Calculated properties

KLaSi(CN2)4 [P21212] by DFT (r2SCAN) => r2SCAN gap without the coupling 4.29 eV
InAg₄Y₃S₈ [#166] by DFT (r2SCAN) => r2SCAN gap without the coupling 0.14 eV
C4O2SCl4 [C2/c] by DFT (r2SCAN) => r2SCAN gap without the coupling 2.23 eV
SnBaO₃ [#62] by DFT (r2SCAN) => r2SCAN gap without the coupling 2.92 eV [expt.: SnBaO3 (perovskite, Pm-3m): band gap 3.1 eV]
KCsSiSe₂S [#12] by DFT (r2SCAN) => r2SCAN gap without the coupling 2.84 eV
Sn₃PtS₈ [#166] by DFT (r2SCAN) => r2SCAN gap without the coupling 1.17 eV
Ga₃Cu₃Te₄Se₂ [#5] by DFT (r2SCAN) => r2SCAN gap without the coupling 0.67 eV
SnAg₂Cl₄ [#141] by DFT (r2SCAN) => r2SCAN gap without the coupling 2.28 eV
LiH₃Se₂O₆ [#7] by DFT (r2SCAN) => r2SCAN gap without the coupling 4.80 eV [expt.: optical gap 4.9 eV (single crystal, 293 K, optical absorption edge)]
C12H26N2O10 [P-1] by DFT (r2SCAN) => r2SCAN gap without the coupling 5.14 eV
CdLiCs₂Br₅ [#36] by DFT (r2SCAN) => r2SCAN gap without the coupling 3.46 eV
InZn₂PN₄ [#31] by DFT (r2SCAN) => r2SCAN gap without the coupling 1.85 eV